- SrFe(SO4)2 (C2/m): PBEsol+U+V d share of the valence-band top by PBEsol+U+V 9 %, mean U by linear response 8.06 eV, mean V to the ligands by linear response 1.29 eV